{"formula": "triclinic C₁₂H₁₂Cl₄N₂O₂Pu", "sg": "P1̄", "xc": "r²SCAN+rVV10", "field gradient Vzz (N) [×10²¹ V/m²]": 1.74, "field gradient's asymmetry (N)": 0.78, "quadrupole coupling size (N) [MHz]": 0.861, "highest NQR line (N) [MHz]": 0.814, "field gradient Vzz (O) [×10²¹ V/m²]": 2.31, "field gradient's asymmetry (O)": 0.02}
{"formula": "monoclinic MgCaSrSi₂O₇", "sg": "P2₁", "xc": "DFT (r2SCAN)", "remark": "signs depend on the cell's orientation", "electrons' part of the Pockels coefficient (r22) [pm/V]": -0.05, "electrons' part of the Pockels coefficient (r43) [pm/V]": -0.08, "electrons' part of the Pockels coefficient (r32) [pm/V]": -0.08, "electrons' part of the Pockels coefficient (r12) [pm/V]": 0.04, "electrons' part of the Pockels coefficient (r63) [pm/V]": -0.02, "electrons' part of the Pockels coefficient (r41) [pm/V]": -0.02}
{"formula": "hexagonal WSe₂(0001)/orthorhombic AlGaN₂(100) [wurtzite (11-20)]", "xc": "r²SCAN+rVV10 with HSE06 band edges", "valence offset (film less substrate) [eV]": 1.62, "conduction offset (film less substrate) [eV]": -1.35}
{"formula": "NaY(PO4)F", "sg": "C2/m", "case": "electrons", "xc": "r²SCAN + SOC", "Seebeck coefficient at 900 K (doping 1e+18 per cm³) [μV/K]": -559, "Seebeck coefficient at 900 K (doping 1e+19 per cm³) [μV/K]": -362, "Seebeck coefficient at 900 K (doping 1e+20 per cm³) [μV/K]": -178, "Seebeck coefficient at 900 K (doping 1e+21 per cm³) [μV/K]": -69}
{"formula": "tetragonal W₄NbTa₄", "sg": "I4/mmm", "xc": "DFT (r2SCAN)", "density [g/cm³]": 16.93, "energy above competing phases [meV/atom]": 37, "cohesive energy [eV/atom]": 7.85, "states at Fermi level [per eV per atom]": 0.83}
{"formula": "hexagonal PtSrSb", "sg": "P6̄m2", "xc": "r²SCAN+rVV10", "interband ε2 (3 eV)": 9.6, "interband ε2 (5 eV)": 6.0}
{"formula": "trigonal Mo₅WN₃", "sg": "P3m1", "xc": "r²SCAN+SOC", "volume [Å³/atom]": 12.0}
{"formula": "amorphous Si₅₁C₂₅H₁₉O₅ (density 1.943 g/cm³)", "xc": "DFT (r2SCAN)", "remark": "a learned potential made the glass", "static dielectric constant": 9.444}
{"formula": "orthorhombic PtSi₂", "sg": "Pnnm", "xc": "PBEsol + SOC", "superconducting gap [meV]": 0.033, "London penetration depth [nm]": 60, "coherence length [nm]": 2300, "Sommerfeld coefficient with phonon enhancement [mJ/(K² mol of formula units)]": 3.4, "states of both spins at Fermi level [per eV per atom]": 0.35, "plasma energy [eV]": 3.9}
{"formula": "C4H8Li2O8", "sg": "P-1", "xc": "r²SCAN+rVV10", "exfoliation energy without relaxing the layer [meV/Å²]": 124.8, "layer spacing in the crystal [Å]": 8.64, "shortest contact between layers [Å]": 1.60}
{"formula": "P-43m Cu3TaS4(110) on Fd-3m MgAl2O4(110)", "xc": "r²SCAN+rVV10", "work of separation [J/m²]": 1.16, "shortest distance across [Å]": 2.09, "interface dipole [eV]": 1.06}
{"formula": "(110)-oriented monoclinic SnPd₂Pt₂ surface", "sg": "C2/m", "case": "10.2 Å thick film", "xc": "TM", "work function [eV]": 4.86}
{"formula": "trigonal AlInCaF₆", "sg": "P312", "case": "holes", "xc": "r²SCAN + SOC", "Seebeck coefficient at 300 K (doping 1e+18 per cm³) [μV/K]": 645, "Seebeck coefficient at 300 K (doping 1e+19 per cm³) [μV/K]": 448, "Seebeck coefficient at 300 K (doping 1e+20 per cm³) [μV/K]": 257, "Seebeck coefficient at 300 K (doping 1e+21 per cm³) [μV/K]": 111}
{"formula": "rhombohedral Ga₃InP₃Sb", "sg": "R3m", "case": "ε_biax = +1% in the (0001) plane", "xc": "SevenNet-0 (machine-learned potential)", "volume [Å³/atom]": 24.5}
{"formula": "C16H15CdClN2O2S", "sg": "P-1", "xc": "r²SCAN + SOC", "valence spin splitting [meV]": 0.00, "valence spin splitting coefficient α [eV Å]": 0.00, "conduction spin splitting [meV]": 0.00, "conduction spin splitting coefficient α [eV Å]": 0.00}
{"formula": "film of monoclinic Al₂O₃(100) on hexagonal CuAlO₂(101̄0)", "xc": "r²SCAN+rVV10", "work of separation [J/m²]": 0.825, "shortest distance across [Å]": 1.87, "interface dipole [eV]": 0.0239}
{"formula": "Ba5Ga4Se10", "sg": "Fmm2", "xc": "hybrid DFT (HSE06)", "calculated least direct gap [eV]": 2.85, "calculated band gap with spin-orbit coupling [eV]": 2.81}
{"formula": "orthorhombic GaHfGe", "sg": "Cmcm", "xc": "DFT (r2SCAN)", "elastic constant (C11) [GPa]": 212, "elastic constant (C12) [GPa]": 65.4, "elastic constant (C13) [GPa]": 117, "elastic constant (C22) [GPa]": 171, "elastic constant (C23) [GPa]": 60.2, "elastic constant (C33) [GPa]": 221}
{"formula": "monoclinic CdZnHgSe₃", "sg": "Cc", "case": "+2% strain applied along the [010] axis", "xc": "PET-OMat-S (machine-learned potential)", "energy relative to the unstrained cell [meV/atom]": 1.818, "uniaxial stress, positive in tension [GPa]": 1.025}
{"formula": "trigonal Ti₇Mg₁₄O₁₂N₉", "sg": "P3̄m1", "case": "wavelength: 555, thickness: 200", "xc": "PBEsol, for the best-conducting or the mean polarisation", "remark": "above a zero of ε1 at 1.50 eV that is too damped to count", "energy of the lowest plasmon for the best-conducting or the mean polarisation [eV]": 16.85}
{"formula": "tetragonal lanthanum silver oxysulfide", "sg": "P4/nmm", "case": "H interstitial", "xc": "r²SCAN with HSE06 band edges", "remark": "The perfect crystal gains by a distortion that a defect or a carrier set off in another calculation, so it is probably unstable at 0 K, and these numbers are for the undistorted form", "transition level above valence band (+1/-1) [eV]": 1.76, "transition level below conduction band (+1/-1) [eV]": 0.61}
{"formula": "Rb3TlPa2Se6", "sg": "C2/m", "xc": "r²SCAN+rVV10 shifted to the HSE06 gap", "refractive index at long wavelengths": 2.23, "electronic permittivity": 4.98, "refractive index at 589 nm": 2.38, "birefringence at long wavelengths": 0.199, "birefringence at 589 nm": 0.292, "onset of direct absorption at 1 per μm [eV]": 2.23}
{"formula": "monoclinic PaCoBiO₅", "sg": "C2/c", "xc": "r²SCAN+U", "energy above hull [meV/atom]": 164, "density [g/cm³]": 7.80, "formation energy with spin-orbit coupling [eV/atom]": -2.308}
{"formula": "rhombohedral barium hexafluorosilicate", "sg": "R3̄m", "case": "electrons in the conduction band", "xc": "HSE06 + SOC", "Seebeck coefficient at 600 K (doping 1e+18 per cm³) [μV/K]": -493, "Seebeck coefficient at 600 K (doping 1e+19 per cm³) [μV/K]": -297, "Seebeck coefficient at 600 K (doping 1e+20 per cm³) [μV/K]": -123}
{"formula": "monoclinic ScCuCl₄", "sg": "C2/c", "xc": "r²SCAN+rVV10 shifted to the HSE06 gap", "refractive index at 589 nm (along b)": 1.96, "refractive index at 589 nm (nearly perpendicular to the ab plane)": 2.00, "refractive index at 589 nm (at 4° from a)": 2.10}
{"formula": "monoclinic Ni₅La₂B₄", "sg": "C2/m", "xc": "DFT (r2SCAN)", "elastic constant (C46) [GPa]": -12.5}
{"formula": "tetragonal AlZn₃Cu₄", "sg": "I4/mmm", "xc": "DFT (r2SCAN)", "mean Bader charge (Cu) [e]": -0.48, "mean Bader charge (Zn) [e]": 0.15, "mean Bader charge (Al) [e]": 1.48}
{"formula": "tetragonal AlAuZn₂Se₄", "sg": "I4̄2m", "xc": "DFT (r2SCAN)", "volume [Å³/atom]": 23.5}
{"formula": "tetragonal NiRh₂YB", "sg": "P4/mmm", "case": "+2% axial strain along [100] at fixed cross-section", "xc": "hybrid DFT (HSE06)", "density of states within about 0.2 eV of the Fermi level [states/eV per atom]": 0.053, "energy relative to the unstrained cell [meV/atom]": 5.641, "uniaxial stress, positive in tension [GPa]": 6.425}
{"formula": "CePdAs2", "sg": "P4/nmm", "xc": "hybrid DFT (HSE06)", "density of states within about 0.2 eV of the Fermi level [states/eV per atom]": 0.601}
{"formula": "trigonal TiBeN₂", "sg": "P3m1", "xc": "DFT (r2SCAN)", "density [g/cm³]": 3.99, "energy above competing phases [meV/atom]": 73, "cohesive energy [eV/atom]": 5.94}
{"formula": "Lu3Ga5O12", "sg": "Ia-3d", "case": "self-trapped hole", "xc": "DFT (r2SCAN)", "trapping energy [eV]": 0.48, "level above valence band [eV]": 1.89, "distortion energy [eV]": 1.41}